Simulation summary

| Crystal | Space group | Theory | Result |
|---|---|---|---|
| Cs2Ti2O5 | C2/m, no. 12 | r2SCAN | magnetic moment per atom 0.0 μB/atom |
| inverse perovskite Ti3InC | - | vdW-DF2 | average volume per atom 16 Å³ per atom |
| C2SiN4 | Cc, no. 9 | mBJ | computed lowest direct bandgap 2.882 eV |
| CaRh2P2 | I4/mmm, no. 139 | PBEsol | B_0 151 GPa |